Crystal & Symmetry & Method & Result \\
\hline
ZrPd & Cmcm & hybrid DFT (HSE06) & cell volume (8 atoms) 151.0 Å³; volume per atom 18.88 Å³ \\
YbNb₂O₆ & P4/mmm & MACE-MPA-0 (machine-learned potential) & cell volume (Z = 1) 123.0 Å³ \\